Calculated properties

trigonal Zr3TaAl2C2 (space group P-3m1) by GGA-PBEsol -> volume of the conventional unit cell 259.9 Å³, number of atoms in the cell 16
MnInPaO6 (space group P312) by r2SCAN+U -> cell volume V (9 atoms) 110.6 Å³
SrIrSi (space group P4/nmm) by GGA-PBEsol -> volume of the unit cell 138.6 Å³, number of formula units Z 2
Ca3PdAs4 (space group Immm) by GGA-PBEsol -> unit-cell volume (Z = 2) 376.1 Å³